Calculated properties

According to r²SCAN and r²SCAN+rVV10, BaSrAuAs (F-43m, #216) (remark: signs depend on the cell's orientation) has an electronic contribution to the Pockels coefficient r41 of 0.61 pm/V.
At the r²SCAN and r²SCAN+rVV10 level, Ba2BiInSe5 (Cmc21, #36) (remark: signs depend on the cell's orientation) shows an electronic contribution to the Pockels coefficient r51 of 1.06 pm/V, an electronic contribution to the Pockels coefficient r42 of -0.69 pm/V, an electronic contribution to the Pockels coefficient r33 of -0.06 pm/V, an electronic contribution to the Pockels coefficient r13 of 0.88 pm/V and an electronic contribution to the Pockels coefficient r23 of -0.69 pm/V.
According to r²SCAN and r²SCAN+rVV10, TeSe2 (P21) (remark: signs depend on the cell's orientation) has an electronic contribution to the Pockels coefficient r22 of 10.2 pm/V, an electronic contribution to the Pockels coefficient r32 of -6.38 pm/V, an electronic contribution to the Pockels coefficient r12 of 2.26 pm/V, an electronic contribution to the Pockels coefficient r52 of 2.13 pm/V, an electronic contribution to the Pockels coefficient r61 of 2.69 pm/V and an electronic contribution to the Pockels coefficient r41 of 2.56 pm/V.
According to DFT-r2SCAN, BaSrCu2Se2F2 (P4mm, #99) (remark: signs depend on the cell's orientation) has an electronic contribution to the Pockels coefficient r13 of 0.59 pm/V, an electronic contribution to the Pockels coefficient r33 of 0.02 pm/V and an electronic contribution to the Pockels coefficient r51 of 0.85 pm/V.
At the DFT-r2SCAN level, KHTeOF4 (P21, #4) (remark: signs depend on the cell's orientation) shows an electronic contribution to the Pockels coefficient r32 of 0.15 pm/V, an electronic contribution to the Pockels coefficient r12 of -0.01 pm/V, an electronic contribution to the Pockels coefficient r43 of 0.14 pm/V, an electronic contribution to the Pockels coefficient r61 of -0.02 pm/V, an electronic contribution to the Pockels coefficient r22 of -0.04 pm/V and an electronic contribution to the Pockels coefficient r41 of -0.13 pm/V.
According to r²SCAN and r²SCAN+rVV10, Zn3BeTe4 (P-43m, #215) (remark: signs depend on the cell's orientation) has an electronic contribution to the Pockels coefficient r41 of -2.43 pm/V.
According to DFT-r2SCAN, ZrNb(PO4)3 (R3c, #161) (remark: signs depend on the cell's orientation) has an electronic contribution to the Pockels coefficient r33 of 1.07 pm/V, an electronic contribution to the Pockels coefficient r22 of -0.53 pm/V, an electronic contribution to the Pockels coefficient r13 of -0.32 pm/V and an electronic contribution to the Pockels coefficient r51 of -0.33 pm/V.
At the r²SCAN and r²SCAN+rVV10 level, SrAg2SnSeS3 (P1) (remark: signs depend on the cell's orientation) shows an electronic contribution to the Pockels coefficient r43 of -0.78 pm/V, an electronic contribution to the Pockels coefficient r32 of -0.67 pm/V, an electronic contribution to the Pockels coefficient r53 of -0.20 pm/V, an electronic contribution to the Pockels coefficient r11 of 0.27 pm/V, an electronic contribution to the Pockels coefficient r62 of -0.31 pm/V and an electronic contribution to the Pockels coefficient r22 of 0.19 pm/V.